First-principles data

DFT (PBEsol) gives RbNbF3 in Pm-3m (remark: doubtful: the cells may be in different spin or electronic states, so their differences needn't come from the stated change) a formation energy of -2.08 eV per atom.
PET-MAD-S 1.6 (machine-learned potential) predicts that CdSiSr in P6₃/mmc (on the lattice of SrAgSi) has a lowest zone-centre optic mode frequency (negative when imaginary) of 66.83 cm-1.
r²SCAN+rVV10 predicts that a P6₃/mmc Ta₂GaC(0001)/Fm3̄m MgO(100) stack (remark: this method failed a lab check: work of separation) has a work of separation of 0.893 J/m2.
r²SCAN+rVV10 gives BiCaSc in I4/mmm a formation energy of -0.83 eV per atom.
r2SCAN meta-GGA predicts that hcp palladium in P6₃/mmc has a spontaneous magnetization of 0.33 T and a spin polarisation P(E_F) of -82 %.
r2SCAN meta-GGA gives CuMgPd₁₄ in Amm2 a Cu quadrupolar coupling magnitude of 14.0 MHz and a max. NQR freq. (Cu) of 7.02 MHz.
r2SCAN meta-GGA gives FeMn₂Ni₃ in P4/mmm a D(E) averaged from about 0.2 eV below to about 0.2 eV above E_F of 0.609 states/eV per atom, a DOS spin polarization near E_F of -13.81 % and a highest spin moment of any atom of 3.241 Bohr magnetons.
DFT (PBEsol) predicts that Ba3Sr2CaPd3Ag3 in C2 (+1% biaxial strain in the (100) plane) has a mean atomic volume of 29.4 A^3/atom.
r²SCAN+D4 gives Mg₃Se₂Te₂Zn in Pmm2 (remark: doubtful) a directionally averaged hole effective mass (harmonic mean) of 0.446 mₑ.
r²SCAN+rVV10 with HSE06 band edges predicts that a PtTeSe/MoTe₂ van der Waals heterostructure has a conduction band lineup (top layer measured from the bottom layer) of -0.557 eV.
r2SCAN meta-GGA gives B₆Ba₃H₂O₁₃ in Pc (at 600 K) a κ_L of 1.2 W m⁻¹ K⁻¹, a monoisotopic lattice thermal conductivity of 1.2 W m⁻¹ K⁻¹, a lattice thermal conductivity at a crystallite size of 100 nm of 1.1 W m⁻¹ K⁻¹, a lattice thermal diffusivity (D_lat) of 0.42 mm²/s, a heat capacity at constant volume (C_v) of 2.85 MJ/(m³ K) and an anharmonic phonon line width in % of frequency (heat-capacity-weighted average) of 7.5.
HSE06 hybrid DFT gives interstitial vanadium diffusion in garnet YAG (+4 charge state, unpaired electrons: 1) (remark: In r2SCAN a form with the displaced host atom further from the guest, or the host further rearranged, lies up to 0.2 eV below the lowest compact form) an E_mig for 3D diffusion of 1.04 eV.
r2SCAN meta-GGA predicts that a (101̄1)-oriented surface of GdSn₄Ti₆ in R3̄m (terminated by TiSn over Sn) has a work function of 4.19 eV.
HSE06 + spin-orbit coupling gives holes in AlAsSZn in R3m a thermopower at 600 K for a doping level of 1e+18 cm⁻³ of 549 uV/K, a thermopower at 600 K for a doping level of 1e+19 cm⁻³ of 355 uV/K, a thermopower at 600 K for a doping level of 1e+20 cm⁻³ of 189 uV/K and a thermopower at 600 K for a doping level of 1e+21 cm⁻³ of 78 uV/K.
r2SCAN meta-GGA gives a (010)-oriented surface of Al₁₂Co₇ in P1̄ (terminated by a half layer of CoAl₂ over CoAl) a work function of 4.51 eV.
r2SCAN meta-GGA gives AsMoO₆Rb in Fddd a Mo quadrupolar coupling magnitude of 2.85 MHz, a max. NQR freq. (Mo) of 0.806 MHz, an arsenic electric field gradient (V_zz) of -8.02 ×10²¹ V/m², an EFG asymmetry parameter η at the As site of 0.99, an As quadrupolar coupling magnitude of 60.3 MHz and a max. NQR freq. (As) of 34.8 MHz.
r²SCAN with HSE06 band edges predicts that an O vacancy defect (VO) in calcium scandate (CaSc₂O₄) in Fd3̄m (remark: further charges may be stable) has a ZPL for capture of a valence-band hole (initial charge state +1) of 2.95 eV, an E_rel (h⁺ capture at q = +1) of 0.91 eV, a mean energy of the phonons coupled to hole capture by a centre of charge +1 of 59 meV, a lower bound to the Huang-Rhys S factor for hole capture at a centre in charge state +1 of 15.3, a crossing-point barrier for nonradiative multiphonon hole capture by the center in charge state +1 of 1.14 eV and a luminescence band maximum for radiative capture of a hole by the defect with charge +1 of 2.04 eV.
DFT-LDA predicts that AlCo₂Ge₂ in P3̄m1 has a D(E) averaged from about 0.2 eV below to about 0.2 eV above E_F of 0.361 states/eV per atom.
GW (G0W0@PBE) predicts that Al₅InN₆ in P3m1 has a theoretical direct band gap of 2.704 eV.
r²SCAN+rVV10 predicts that a (110)-oriented surface of BaS₄Sr₃ in P4/mmm (terminated by BaS4Sr3 over BaS4Sr3, from the bulk band edges) has a surface EA of 2.06 eV.
r2SCAN meta-GGA predicts that BaFe₄O₇Tm in P2₁ has a Curie-Weiss temperature Θ_CW (4f moments not included) of -338 K.
r2SCAN meta-GGA predicts that Ca3MgIn4 in P4/mmm has a G of 21.2 GPa, a modulus of elasticity of 54.1 GPa, a Poisson's coefficient ν of 0.27, a density of 4.69 g/cc, a B of 39.8 GPa and a universal anisotropy index (5G_V/G_R + K_V/K_R − 6) of 2.3.
r2SCAN meta-GGA gives Ta3WRu2 in Imma a Re ε_r at 633 nm wavelength of 7.8 and an imaginary part of the dielectric function at 633 nm of 33.
r²SCAN + spin-orbit coupling predicts that electrons in Li3BN2 in P42/mnm has a maximum PF/τ at 300 K of 11 ×10¹⁰ W/(m K² s), a maximum PF/τ at 600 K of 29 ×10¹⁰ W/(m K² s) and a maximum PF/τ at 900 K of 57 ×10¹⁰ W/(m K² s).
PBEsol + spin-orbit coupling gives Hf₅MnZn₄ in P4/mmm a ρ (I ∥ a) at 300 K of 30 μΩ·cm and an electrical resistivity along the c axis at 300 K of 160 μΩ·cm.
HSE06 hybrid DFT gives As₃Ga₄Sb in P6₃mc a theoretical direct band gap of 0.914 eV. Experiment gives GaAs0.75Sb0.25 (alloy, F-43m) a band gap of 1.08 eV (film, 300 K, photoemission).
HSE06 + spin-orbit coupling predicts that electrons in AsAuO₃ in C2/m has a maximum PF/τ at 300 K of 2.8 ×10¹⁰ W/(m K² s), a maximum PF/τ at 600 K of 7.5 ×10¹⁰ W/(m K² s) and a maximum PF/τ at 900 K of 14 ×10¹⁰ W/(m K² s).
r²SCAN shifted to the HSE06 gap predicts that O₅PbUZn in C2/c has a direct-transition absorption onset at α = 1 × 10⁴ cm⁻¹ of 3.97 eV, a theoretical E_onset − E_g of 0.36 eV, a direct-transition absorption onset at α = 10 × 10⁴ cm⁻¹ of 4.49 eV, a direct-transition absorption coefficient α(589 nm) of 0.00 per μm and a η_max of an ideal 0.5 μm thick solar cell (direct transitions only) of 0.4 %.
r2SCAN meta-GGA predicts that a Ru/O-terminated diamond(001) stack has an interfacial energy γ of 0.49 J/m2.
r2SCAN meta-GGA predicts that As₂LiPu in Pm has a DOS at E_F of 0.13 per eV per atom.
PBEsol+DMFT predicts that Ag5Co in P4/mmm has a largest long-lived d-shell local moment in the paramagnetic state of 1.759 Bohr magnetons and a largest instantaneous d-shell magnetic moment of 1.900 Bohr magnetons.
r2SCAN meta-GGA gives a neutral O vacancy defect (VO) in CaO₄Ru in Pbcn (O-rich) a formation energy E_f of 1.99 eV.